Simulation summary

crystal & space group & functional & remark & result \\
\hline
La₄PdGe₃ & Pmm2, orthorhombic & r²SCAN & - & total magnetic moment 0.8 μB per formula unit \\
Y2CoNi & I41md & r²SCAN & - & total spin moment per formula unit 0.00 μB \\
Mn₂HfZr₂S₈ & C2/m, monoclinic & GGA-PBEsol & another spin order may be lower & net magnetic moment per formula unit 9.66 μB \\
Mn₃(PO₄)₂ & P2₁/c, monoclinic & r²SCAN+U & the magnetic order is undecided & total magnetic moment 5.00 μB per formula unit \\